[LDA (VWN)] Ag₂Se₂Sr (C2/c): calculated band-gap energy = 0.35 eV